First-principles data

Q: What does DFT-r2SCAN give for tetragonal Mg5Zr2Rh3 intermetallic in P4/mmm?
A: The incompressibility is 65 GPa.

Task: estimate the DFT-r2SCAN result for monoclinic Ca2Pd2Zn3 intermetallic in C2/m.
Answer: formation energy from the elements -0.57 eV atom⁻¹

Q: What does r2SCAN+rVV10 give for trigonal Fr3O6RbTe2 in P-3m1?
A: The electric field gradient Vzz at Rb is -2.36 ×10²¹ V/m², the Rb-site field-gradient asymmetry parameter is 0.00, the magnitude of the Rb quadrupole coupling constant is 7.61 MHz, the position of the highest-frequency peak in the rubidium NQR spectrum is 3.80 MHz, the electric field gradient Vzz at Te is -36.9 ×10²¹ V/m² and the Te-site field-gradient asymmetry parameter is 0.00.

Task: estimate the DFT-r2SCAN result for monoclinic La2NiAuZn intermetallic in P21/m.
Answer: average Bader charge of La 1.32 e, average Bader charge of Ni -0.98 e, average Bader charge of Au -1.50 e and average Bader charge of Zn -0.16 e

Task: estimate the DFT-r2SCAN result for rhombohedral Cm2Rh3Cu in R-3m.
Answer: formation energy from the elements -0.61 eV atom⁻¹

Q: What does DFT-r2SCAN give for Ba2HfZrN4 in P4mm (remark: signs depend on the cell's orientation)?
A: The piezoelectric polarisation per unit strain, e15 is 0.04 C m⁻², the piezoelectric polarisation per unit strain, e31 is 0.07 C m⁻² and the piezoelectric polarisation per unit strain, e33 is 0.15 C m⁻².

Task: estimate the DFT-r2SCAN result for orthorhombic Fe3Ni13 intermetallic in Amm2.
Answer: resistivity × MFP, worst axis 10.9 ×10⁻¹⁶ Ω m² and current spin polarisation P 84 %

Q: What does DFT-r2SCAN give for monoclinic NiCu6Sn intermetallic in P21/m?
A: The net magnetic moment μ is 0.00 μB/atom.

Q: What does DFT-r2SCAN give for hexagonal WOs3 intermetallic in P63/mmc?
A: The electric field gradient Vzz at W is -11.1 ×10²¹ V/m² and the W-site field-gradient asymmetry parameter is 0.00.

Q: What does r2SCAN+rVV10 give for orthorhombic SSeSi in Cmmm?
A: The E above hull is 16 meV/atom, the cohesive energy is 4.14 eV atom⁻¹ and the volumetric mass density is 3.11 g cm⁻³.
In experiments on SSeSi (phase not stated), the density is 2.67 g/cm³ (orthorhombic, shock-synthesised, X-ray density).

Task: estimate the r2SCAN with HSE06 band edges result for Mg_Dy in rhombohedral DyFO in R-3m (Δμ at the growth limit of lowest defect ΔHf) (remark: further charges may be stable).
Answer: defect formation energy with EF halfway between the VBM and CBM 0.46 eV

Q: What does DFT-HSE06 give for the (Ca_La + V_Al) complex in rhombohedral perovskite AlLaO3 (remark: the host may rearrange around Ca_La–v_Al(0); the host may rearrange around v_Al(+1); a level of Ca_La–v_Al may be missing)?
A: The pairing energy (Ca_La^{-} + V_Al^{+} → (Ca_La-V_Al)^{0}, energy cost of separating the pair) is 1.31 eV.